formula & space group & system & theory & remark & result \\
\hline
Ti0.256Zr0.744S2 & P-3m1 & random alloy & r²SCAN+rVV10 & - & mixing energy 14.7 meV per atom; solid-solution interaction parameter W 0.232 eV per shared site; crystallographic density Dx 3.64 g/cm^3; relative volume deviation from Vegard's law 0.3 % \\
La0.25Y0.75VO3 & P21/c & random alloy & r²SCAN+U & - & mixing energy 14.2 meV per atom; solid-solution interaction parameter W 0.380 eV per shared site; total spin moment per atom 0.40 μB per atom; crystallographic density Dx 5.77 g/cm^3; relative volume deviation from Vegard's law 0.2 % \\
Cd₀.₆₂₅Ti₀.₃₇₅S & P6₃mc, no. 186 & disordered solid solution & r²SCAN+rVV10 & The cell didn't keep the structure that is given, since its atoms moved up to 1.2 Å from their sites, so its values are those of a distorted form & mixing energy 103.8 meV per atom; solid-solution interaction parameter W 0.886 eV per shared site; total spin moment per atom 0.28 μB per atom; crystallographic density Dx 4.36 g/cm^3; relative volume deviation from Vegard's law 2.6 % \\
Hf₀.₄₈₁Zr₀.₅₁₉Se₂ & P-3m1, no. 164 & disordered solid solution & r²SCAN+rVV10 & - & mixing energy 0.4 meV per atom; solid-solution interaction parameter W 0.005 eV per shared site; crystallographic density Dx 6.34 g/cm^3; relative volume deviation from Vegard's law 0.0 % \\
Zr₂Si₀.₅Rh₀.₅ & I4/mcm, no. 140 & disordered solid solution & r²SCAN & - & mixing energy 28.4 meV per atom; solid-solution interaction parameter W 0.341 eV per shared site; total spin moment per atom 0.00 μB per atom; crystallographic density Dx 7.01 g/cm^3; relative volume deviation from Vegard's law -0.4 % \\
Mg₀.₂₄₆Ca₀.₇₅₄S & Fm-3m, no. 225 & disordered solid solution & r²SCAN & - & mixing energy 31.8 meV per atom; solid-solution interaction parameter W 0.343 eV per shared site; crystallographic density Dx 2.60 g/cm^3; relative volume deviation from Vegard's law 0.5 % \\
Sc0.375Y0.625AlO3 & Pnma & random alloy & r²SCAN & - & mixing energy 16.8 meV per atom; solid-solution interaction parameter W 0.358 eV per shared site; crystallographic density Dx 4.96 g/cm^3; relative volume deviation from Vegard's law 0.4 % \\
V₀.₇₅Lu₀.₂₅B₂ & P6/mmm, no. 191 & disordered solid solution & r²SCAN & - & mixing energy 54.3 meV per atom; solid-solution interaction parameter W 0.868 eV per shared site; crystallographic density Dx 6.73 g/cm^3; relative volume deviation from Vegard's law -0.2 % \\